When Pnma PtGe(101) on Pm-3m LaAlO3(110) is calculated with r2SCAN+rVV10 (remark: this method failed a lab check: work of separation), the work of interfacial separation is 1.05 J/m^2.
When a KAuO2(001) (Pmmm)/RuAl2(111) (Fddd) junction is calculated with r2SCAN+rVV10, the work of interfacial separation is 0.258 J/m^2, the minimum distance across the interface d_min is 3.34 Å and the interface dipole is -2.29 eV.
When P31c Si3N4(10-10) on Pnma Sb2S3(100) is calculated with r2SCAN+rVV10, the work of interfacial separation is 1.10 J/m^2, the minimum distance across the interface d_min is 2.04 Å and the interface dipole is 0.40 eV.
We ran r2SCAN+rVV10 on a TmN(100) (Fm-3m)/Al2O3(0001) (R-3c) junction and found that its work of interfacial separation is 1.93 J/m^2, its minimum distance across the interface d_min is 1.86 Å and its interface dipole is 0.37 eV.
We ran r2SCAN+rVV10 on a La2O2Se(0001) (P-3m1)/GaAs(111)B (F-43m) junction and found that its work of interfacial separation is 0.934 J/m^2, its minimum distance across the interface d_min is 1.83 Å and its interface dipole is -1.03 eV.
We ran r2SCAN+rVV10 on an As(0001) (R-3m)/MnAs(10-11) (P63/mmc) junction and found that its work of interfacial separation is 1.13 J/m^2, its minimum distance across the interface d_min is 2.47 Å and its CPD is 0.86 eV.
We ran r2SCAN+rVV10 on I4/mmm Rb2HgO2(101) on Pnma YF3(111) and found that its work of interfacial separation is 0.819 J/m^2, its minimum distance across the interface d_min is 2.11 Å and its interface dipole is -1.64 eV.
We ran r2SCAN+rVV10 on a FeAs2(010) (Pnnm)/Si3N4(10-10) (P63/m) junction and found that its work of interfacial separation is 1.20 J/m^2, its minimum distance across the interface d_min is 1.89 Å and its interface dipole is -1.47 eV.
When a film of Be(0001) on ReB2(10−10) is calculated with r2SCAN+rVV10, the work of separation (WoS) is 4.22 J/m^2, the work of adhesion (capped at twice the metal surface energy) is 3.99 J/m^2, the contact angle θ is 0 degrees and the equilibrium interfacial distance d0 is 1.68 Å.
When I4/mmm Th2N2Te(101) on Pnma GeSe(100) is calculated with r2SCAN+rVV10, the work of interfacial separation is 0.97 J/m^2, the minimum distance across the interface d_min is 1.88 Å and the interface dipole is -2.00 eV.
We ran r2SCAN+rVV10 on an Al4CO4(110) (Cmc21)/SrCaSi(100) (Pnma) junction and found that its work of interfacial separation is 1.68 J/m^2, its minimum distance across the interface d_min is 2.20 Å and its interface dipole is 1.77 eV.
When a Ga(100) (Cmce)/Ti(0001) (P63/mmc) junction is calculated with r2SCAN+rVV10, the work of interfacial separation is 3.38 J/m^2, the minimum distance across the interface d_min is 2.59 Å and the CPD is -0.23 eV.
We ran r2SCAN+rVV10 on a Ni2B(110) (I4/mcm)/Ru(0001) (P63/mmc) junction and found that its work of interfacial separation is 4.52 J/m^2, its minimum distance across the interface d_min is 2.37 Å and its CPD is -0.391 eV.
When a BaTiO3(100) (Amm2)/Sr3V2O8(0001) (R-3m) junction is calculated with r2SCAN+rVV10, the work of interfacial separation is 1.20 J/m^2, the minimum distance across the interface d_min is 1.96 Å and the interface dipole is 2.60 eV.
When an InAs(100) (F-43m)/Cu2ZnGeTe4(001) (I-4) junction is calculated with r2SCAN+rVV10, the work of interfacial separation is 1.42 J/m^2 and the minimum distance across the interface d_min is 2.35 Å.
When a LaSe(100) (Fm-3m)/GaP(100) (F-43m) junction is calculated with r2SCAN+rVV10 (remark: this method failed a lab check: work of separation), the work of interfacial separation is 1.37 J/m^2.
When Fm-3m Cu(100) on Fm-3m ScSb(100) is calculated with r2SCAN+rVV10, the work of interfacial separation is 1.93 J/m^2, the minimum distance across the interface d_min is 2.53 Å and the CPD is 0.257 eV.
We ran r2SCAN+rVV10 on a PrCd(111) (Pm-3m)/NdPt2(111) (Fd-3m) junction, coincidence cell 2 and found that its work of interfacial separation is 3.43 J/m^2, its minimum distance across the interface d_min is 2.93 Å and its CPD is -1.45 eV.
When a film of Sb(0001) on O-terminated PdCoO2(0001) is calculated with r2SCAN+rVV10 (remark: this method failed its lab check), the work of separation (WoS) is 1.41 J/m^2, the work of adhesion (capped at twice the metal surface energy) is 0.60 J/m^2 and the contact angle θ is 0 degrees.
We ran r2SCAN+rVV10 on a Nb2C(100) (Pnma)/MgAl2C2(10-11) (P-3m1) junction (remark: this method failed a lab check: work of separation) and found that its work of interfacial separation is 2.95 J/m^2.
When a TaO2(100) (P42/mnm)/Se(10-10) (P3121) junction is calculated with r2SCAN+rVV10 (remark: this method failed a lab check: work of separation), the work of interfacial separation is 1.01 J/m^2.
When a film of Cu(111) on TaN-terminated ε-TaN-structured TaN(0001) is calculated with r2SCAN+rVV10, the work of separation (WoS) is 2.08 J/m^2, the work of adhesion (capped at twice the metal surface energy) is 2.08 J/m^2, the contact angle θ is 83.1 degrees and the equilibrium interfacial distance d0 is 2.02 Å.
We ran r2SCAN+rVV10 on F-43m CdS(110) on Pbam PbZrO3(100), fit 2 and found that its work of interfacial separation is 0.597 J/m^2, its minimum distance across the interface d_min is 2.25 Å and its interface dipole is 0.622 eV.
When a film of Al(111) on LiYF4(112) is calculated with r2SCAN+rVV10 (remark: this method failed a lab check: a work of adhesion's change between two substrates), the work of separation (WoS) is 0.35 J/m^2, the work of adhesion (capped at twice the metal surface energy) is 0.35 J/m^2 and the contact angle θ is 131 degrees.
We ran r2SCAN+rVV10 on I41/amd LuVO4(100) on P-3m1 CaMg2N2(0001) and found that its work of interfacial separation is 0.825 J/m^2, its minimum distance across the interface d_min is 1.96 Å and its interface dipole is 1.32 eV.
When a MgF2(100) (P42/mnm)/CaO2(001) (I4/mmm) junction is calculated with r2SCAN+rVV10, the work of interfacial separation is 0.45 J/m^2, the minimum distance across the interface d_min is 2.11 Å and the interface dipole is 1.67 eV.
We ran r2SCAN+rVV10 on a WSi2(101) (I4/mmm)/ScGe(111) (Cmcm) junction and found that its work of interfacial separation is 2.35 J/m^2, its minimum distance across the interface d_min is 2.31 Å and its CPD is 0.97 eV.
When a HfO2(111) (Fm-3m)/ZnO(0001)B (P63mc) junction, coincidence cell 3 is calculated with r2SCAN+rVV10, the work of interfacial separation is 2.68 J/m^2 and the minimum distance across the interface d_min is 2.01 Å.
When an In(101) (I4/mmm)/Se(10-10) (P3121) junction is calculated with r2SCAN+rVV10 (remark: this method failed a lab check: work of separation), the work of interfacial separation is 0.867 J/m^2.
When a RuB2(001) (Pmmn)/MgSb2O6(001) (P42/mnm) junction is calculated with r2SCAN+rVV10 (remark: this method failed a lab check: work of separation), the work of interfacial separation is 3.12 J/m^2.
We ran r2SCAN+rVV10 on a film of CuZn(110) on N-terminated Ta2N(11−21) and found that its work of separation (WoS) is 2.03 J/m^2, its work of adhesion (capped at twice the metal surface energy) is 2.03 J/m^2, its contact angle θ is 75.0 degrees and its equilibrium interfacial distance d0 is 1.49 Å.
When a Pt(111) (Fm-3m)/Ca2PI(0001) (R-3m) junction is calculated with r2SCAN+rVV10 (remark: this method failed a lab check: work of separation), the work of interfacial separation is 0.739 J/m^2.